* ScFe2B2C in I4/mmm: DFT (r2SCAN) reflectance dip wavelength 420 nm, dip reflectance 46 %